First-principles data

compound  space group  theory  result
MnMoS4  P-6m2  r2SCAN+rVV10  G 31.3 GPa; modulus of elasticity in tension 76.9 GPa; Poisson's ratio ν 0.23; density 4.34 g/cm3; bulk modulus B 35.1 GPa; universal anisotropy 4.8
NbAuAl2  No. 123  DFT-r2SCAN  G 75.7 GPa; modulus of elasticity in tension 195 GPa; Poisson's ratio ν 0.29; density 8.87 g/cm3; bulk modulus B 155 GPa; universal anisotropy 0.24
Pb3Bi2Te6  Fddd  r2SCAN+rVV10  G 23 GPa; modulus of elasticity in tension 57 GPa
Ti3Ru2Zn  No. 123  DFT-r2SCAN  G 96.5 GPa; modulus of elasticity in tension 247 GPa; Poisson's ratio ν 0.28; density 7.76 g/cm3; bulk modulus B 184 GPa; universal anisotropy 0.16
Sc6GeP2Te3  No. 12  DFT-r2SCAN  G 53.5 GPa; modulus of elasticity in tension 131 GPa; Poisson's ratio ν 0.23; density 4.87 g/cm3; bulk modulus B 80.0 GPa; universal anisotropy 0.36
InRuO4  P21/c  DFT-r2SCAN  G 82 GPa; modulus of elasticity in tension 218 GPa